Simulation summary

germanium monotelluride (GeTe) [F-43m] / DFT (r2SCAN) / unit cell volume 300.0 Å³ / number of atoms in the cell 8 / volume per atom 37.50 Å³